[DFT (r2SCAN)] K2TlYF6 (R3): in-plane electron effective mass m*ab = 1.1 m0, electron effective mass along c = 1.7 m0
[DFT (r2SCAN)] Nb2O7PbRb2 (#44): electron effective mass along c = 0.62 m0, electron effective mass along a = 2.5 m0
[DFT (r2SCAN)] EuNa2O4Si (#121): in-plane electron effective mass m*ab = 0.42 m0, electron effective mass along c = 0.47 m0
[r2SCAN+rVV10] Rb2Te (#194): in-plane electron effective mass m*ab = 0.24 m0, electron effective mass along c = 0.30 m0
[DFT (r2SCAN)] KMo2O8Y (#164): in-plane electron effective mass m*ab = 1.3 m0, electron effective mass along c = 11 m0
[r2SCAN+rVV10] Cs2O2RbRh (#58): me* along b = 8.2 m0, electron effective mass along a = 44 m0
[r2SCAN+rVV10] FHfN (#59): me* along b = 0.34 m0, electron effective mass along a = 0.99 m0, electron effective mass along c = 38 m0
[r2SCAN+U] MgMo2O10P2 (#2): effective electron mass m*e (∥ [011]) = 0.56 m0, electron mass 13° off the [1−11] direction = 49 m0
[r2SCAN+rVV10] ordered Cs0.5Rb0.5InCl2 (#10): effective electron mass at 5° to the a* axis = 0.65 m0, conduction-band effective mass normal to that direction = 0.49 m0
[r2SCAN+U] C2Na5Ni2O14P2 (#6): effective electron mass at 17° to the a* axis = 24 m0
[DFT (r2SCAN)] Ba3O9ThZr2 (#164): in-plane electron effective mass m*ab = 0.70 m0, electron effective mass along c = 0.69 m0
[r2SCAN+rVV10] Cs2NiSe4V (#15): me* along b = 5.7 m0, electron effective mass along a = 31 m0
[DFT (r2SCAN)] BaO11Ta2V2 (#166): in-plane electron effective mass m*ab = 0.93 m0, electron effective mass along c = 2.5 m0
[DFT (r2SCAN)] Ra2Cu2O3 (C2/m): electron mass 12° off the [10−1] direction = 0.53 m0, me* along b = 1.1 m0, electron effective mass along a direction 32° from the reciprocal axis c* = 1.2 m0
[r2SCAN+rVV10] C28H28Cl6Fe2N4O2S2 (#2): electron mass 7° off the [111] direction = 4.9 m0, electron mass 6° off the [11−1] direction = 27 m0
[r2SCAN+rVV10] C14H30N2O14 (P-1): conduction-band effective mass at 6° from the c axis = 3.8 m0, effective electron mass at 7° to the a* axis = 14 m0